DFT results

| formula | symmetry | case | functional | remark | result |
|---|---|---|---|---|---|
| monoclinic Sn2Hf3S8 | C2/m, #12 | - | r²SCAN | - | elastic tensor component C44 29.4 GPa; elastic tensor component C55 21.2 GPa; elastic tensor component C66 10.1 GPa; elastic tensor component C15 -3.7 GPa; elastic tensor component C25 -4.9 GPa; elastic tensor component C35 -13.5 GPa |
| rhombohedral Lu2AsBi | R-3m, #166 | - | HSE06 | - | elastic stiffness coefficient c33 123.4 GPa; elastic stiffness coefficient c44 60.60 GPa; Poisson's ratio (Voigt–Reuss–Hill average) 0.225; vL (polycrystal) 3.653 km/s; transverse sound velocity vt of the polycrystalline aggregate 2.175 km/s; Debye characteristic temperature from elastic data 240.8 K |
| trigonal Mn2MgO8 | P-3m1, #164 | isolated sheet, 2 layers | HSE06+D3 | - | cleavage energy Ecl 0.20 J m-2 |
| tetragonal Pt4Pd4Ta | I4/mmm, #139 | - | r²SCAN | - | ε2^inter(0.5 eV) 82; ε2^inter(0.75 eV) 52; ε2^inter(1 eV) 38; ε2^inter(1.25 eV) 37; ε2^inter(1.5 eV) 37; ε2^inter(2 eV) 27 |
| rhombohedral IrYF6 | R-3, #148 | H at an interstitial site, in the growth that favours it most | r2SCAN with HSE06 band edges | - | E_f(q = +1, EF = E_VBM) 0.56 eV; E_f(q = 0, EF = E_VBM) 2.70 eV; E_f(q = -1, EF = E_VBM) 3.66 eV |
| δ-NbN | - | - | r²SCAN | - | intermediate principal plasma energy normalized to the largest 1; solar absorptance of a flat surface 10 %; visible light transmittance of a film 10 nm thick 33 %; localised surface plasmon Q factor (−ε1/ε2) for 633 nm light 3.59; reflectivity at 633 nm 90 %; reflectivity difference ΔR between polarisations at λ = 633 nm 0 points |
| hexagonal MoZnN2 | P63mc, #186 | N vacancy | the study of a defect in HSE06 (with r2SCAN's lattice and size correction) | - | acceptor transition level of the defect above the valence band maximum (HSE06) 0.26 eV; HSE06-calculated depth of the deepest anion vacancy defect level, measured from the nearer of the VBM and CBM 0.21 eV |
| rhombohedral Al4Ni2Li | R-3m, #166 | - | GGA-PBEsol | - | ρ_calc 4.10 g/cc; total DOS at the Fermi energy 0.35 per eV per atom |
| tetragonal Sn3Ge2Si | I-4m2, #119 | - | SevenNet-0 (machine-learned potential) | - | lowest ω_opt(Γ) (< 0 if imaginary) 48.50 cm-1 |
| cubic BiAgCs2F6 | Fm-3m, #225 | - | r²SCAN | - | distance to the convex hull 7 meV atom⁻¹; atomization energy per atom 3.66 eV atom⁻¹; ρ_calc 5.65 g/cc; ΔEf with SOC -2.424 eV atom⁻¹ |
| MgZnTi2O6 | R3 | - | r²SCAN | signs depend on the cell's orientation | piezo constant e11 0.10 C/m2; piezo constant e14 -0.13 C/m2; piezo constant e15 -0.24 C/m2; piezo constant e22 -0.07 C/m2; piezo constant e31 -0.25 C/m2; piezo constant e33 -0.02 C/m2 |
| tetragonal DySe2 | P4/nmm, #129 | - | r²SCAN | - | atomic volume 22.7 Å^3/atom |